Computed values

crystal	symmetry	system	functional	remark	net magnetic moment μ [Bohr magnetons per atom]
CuNi15V4	P4/mmm	-	r²SCAN	-	0.00
Ba2CaS6Sc2	C2/c	-	r²SCAN	-	0.00
CuNPU	P4/nmm	-	r²SCAN	-	0.27
MnCo7	Fm-3m	+1% biaxial strain in the (110) plane	WC	-	1.52
CuHf6Te2	-	(10-10) surface slab, film thickness ~13 Å, plane indexed on the ordered lattice, Zr replacing the outermost Hf atoms	GGA-PBEsol	doubtful	0.14
AgCd2Cs3F9	P-3m1	-	r²SCAN	-	0.07
ZnGaSnAs3	Cm	-	r²SCAN+rVV10	-	0.00
CdMnS2	Cm	+1% equibiaxial strain in (100), other strain components zero	LDA	-	0.00
FeMo2Pt9	P4/mmm	at the lattice parameters of Cr2FePt9	BLYP	doubtful	0.16
BiNi2O10Sr5	I4/mmm	-	r²SCAN	-	0.06
CMnY	P42/mmc	-	LDA	not the ground state	0.75
C5Hf2In4	R-3m	-	r²SCAN	-	0.00
TaRuPt4	F-43m	-	HISS	-	0.23
Ir2O7Sc2	Fd-3m	-	r²SCAN	-	0.18
LiPaO3	C2221	-	r²SCAN+rVV10	-	0.00
ClCs2CuI5Mn	Fmm2	FM configuration	HSEsol	-	0.40